First-principles data

Calculations on YCu in Pm-3m (wavelength: 555, thickness: 10) with DFT (PBEsol) yield a color coordinate b* of 8, a C* (CIE L*C*h) of 8, a solar absorptance of a flat surface of 40 %, a visible light transmittance of a film 10 nm thick of 45 %, a width of the spectral range with hyperbolic behavior of 0.00 eV and a reflectivity difference ΔR between polarisations at λ = 555 nm of 0 points. With r2SCAN meta-GGA, we obtain for ZnCrSe2 in P3m1, No. 156 a formation energy from the elements of -0.6 eV atom⁻¹. With r2SCAN+rVV10, we obtain for Na2Ba2OTe2 in I4/mmm, No. 139 a mass density of 4.73 g/cc, a formation energy with respect to competing phases of 20 meV/atom and a cohesion energy of 3.97 eV atom⁻¹. With PBEsol+DMFT at 600 K with a fixed double counting, we obtain for TiFeP in Pnma, No. 62 (double counting: fixed, kelvin: 600) a relative DMFT spectral weight of the magnetic ions at the poorer gap edge (taken as 0 for no gap or a gap set by a wide band) of 0.0 %. Calculations on LiNiO2 in R-3m, No. 166 (under 10 GPa) with DFT (PBEsol) yield an atomic volume of 8 A^3/atom. Measurements on ThOSe (P4/nmm) find a density of 9.49 g/cm³ (PbFCl type, X-ray density, X-ray diffraction). Calculations on ThOSe in P4/nmm, No. 129 with r2SCAN+rVV10 yield a mass density of 9.52 g/cc, a formation energy with respect to competing phases of -109 meV/atom and a cohesion energy of 7.24 eV atom⁻¹. Calculations on LaYbO3 in Pnma with r2SCAN meta-GGA yield a mass density of 8.10 g/cc, a formation energy with respect to competing phases of -1 meV/atom and a cohesion energy of 6.47 eV atom⁻¹. With HSE06 hybrid DFT, we obtain for LiCrO4 in Cmcm a calculated energy gap of 1.9 eV. Measurements on CrCl2 (Pnnm) find a density of 2.88 g/cm³ (298 K). With r2SCAN+U+rVV10, we obtain for CrCl2 in Immm, No. 71 a mass density of 2.62 g/cc and a formation energy with respect to competing phases of 91 meV/atom. Calculations on ScInGaN3 in P3m1, No. 156 with LAK yield a calculated min. direct gap of 2.610 eV. With r2SCAN+rVV10 with independent particles and r2SCAN+rVV10's gap, where absorption reaches 1 per μm, we obtain for KCuTe in P63/mmc, No. 194 (gap: own, wavelength: 589, thickness: 500) an absorption onset (α = 1 μm⁻¹) of 1.17 eV. In experiments on TiN (Fm-3m), the density is 5.4 g/cm³ (cubic, 293 K) and the cohesive energy is 6.6 eV per atom (NaCl type). With r2SCAN meta-GGA, we obtain for TiN a mass density of 5.42 g/cc, a cohesion energy of 6.68 eV atom⁻¹ and a total DOS at the Fermi energy of 0.41 per eV per atom. With PET-OMat-S (machine-learned potential), we obtain for CrMnBi2 in P-3m1, No. 164 a lowest zone-centre optic mode frequency (negative when imaginary) of 85.25 1/cm. With r2SCAN meta-GGA, we obtain for LaNiAl4 in Cmcm, No. 63 a mass density of 4.61 g/cc, a formation energy with respect to competing phases of 33 meV/atom, a cohesion energy of 4.38 eV atom⁻¹ and a total DOS at the Fermi energy of 0.33 per eV per atom. With rev-vdW-DF2, we obtain for a free-standing 2D crystal of alpha-GeSe (number of layers: 3) an energy of cleavage of 0.5 J/m². With r2SCAN+rVV10, we obtain for cubic K2Sn2O3 a frequency of the lowest-lying optical mode of 81 1/cm, an ω_max(Γ) with LO–TO splitting of 706 1/cm and a ν(K) for oscillation in unison with its own images of 139 1/cm. With r2SCAN+rVV10, we obtain for Au3Cl3F4 in P-1, No. 2 a formation energy from the elements of -0.8 eV atom⁻¹. Calculations on CaCdO2 in P4/mmm, No. 123 with r2SCAN meta-GGA yield a mass density of 5.74 g/cc, a formation energy with respect to competing phases of 2 meV/atom and a cohesion energy of 4.46 eV atom⁻¹. Calculations on CuCN in R3m, No. 160 with HSE06 hybrid DFT yield a calculated energy gap of 3.6 eV. With r2SCAN linear response, we obtain for CdI2-type TiCl2 a linear-response Curie–Weiss temperature Θ_CW of -196 K. With r2SCAN meta-GGA, we obtain for Nb2BN in Cmcm, No. 63 a net spin moment of 0.0 μB/atom. Calculations on the (010) face of delta-RbPbI3 (9.5 Å thin film) with DFT (PBEsol) yield a conduction band minimum below the vacuum level of 3.1 eV. Calculations on Cu2O2S in I-4, No. 82 with r2SCAN meta-GGA yield a mass density of 4.40 g/cc, a formation energy with respect to competing phases of 83 meV/atom and a cohesion energy of 4.00 eV atom⁻¹. With r2SCAN+rVV10, we obtain for KICl2 in Pbca, No. 61 a formation energy from the elements of -1.3 eV atom⁻¹. Calculations on CuAlO2 with 10^16 lithium dopant atoms per cubic centimetre, synthesized at 1100 °C with the anion share set to 1 and the copper share to 0 with HSE06 defect energies in mass-action equilibrium yield a base-10 logarithm of the equilibrium solubility in cm⁻³ of 18.27 and a dopant chemical potential relative to saturation of -0.619 eV. Calculations on Cs3Cr2H3F6 in R3m with r2SCAN+rVV10 yield a formation energy from the elements of -2.2 eV atom⁻¹. Calculations on TlLaO2 in R-3m, No. 166 with HSE06 hybrid DFT yield a calculated energy gap of 2.8 eV. With PET-OMAD, we obtain for SrTlIn in P63mc, No. 186 a MLIP-predicted thermal pressure coefficient αK_T at 300 K of 2.45 MPa/K. Calculations on Na2CdS2 in P2/m, No. 10 with r2SCAN+rVV10 yield a mass density of 3.34 g/cc, a formation energy with respect to competing phases of 7 meV/atom and a cohesion energy of 3.05 eV atom⁻¹. With DFT (PBEsol), we obtain for C14 HfAl2 in P63/mmc, No. 194 a mean linear thermal expansion coefficient at 300 K (full QHA, PBEsol) of 10.3 ppm/K and a fraction of the positive thermal expansion canceled by negative-Grüneisen modes at 300 K (PBEsol) of 0.0 %. With r2SCAN+rVV10, we obtain for CsIO3 in I-43m, No. 217 an electron density-of-states effective mass of 1.63 m_e, an effective electron mass m_n* in the direction of lowest mass of 0.61 m_e, a m*_e along the heaviest axis of 0.61 m_e, an energy of the next band above the CBM at the same k-point, relative to the CBM of 0.00 eV, a hole DOS mass of 0.59 m_e and a minimum eigenvalue of the hole effective-mass tensor of 0.62 m_e. With HSE06 hybrid DFT, we obtain for Ba2InO3Cl in P4/nmm, No. 129 a calculated energy gap of 3.5 eV.